First-principles data

Hf5TiC2N4 [C2/m, No. 12], (001) biaxial strain, ε = +1% / r2SCAN / maximum distance from C to its first-shell neighbors 2.266 Å / out-of-plane strain normal to (001) -0.476 %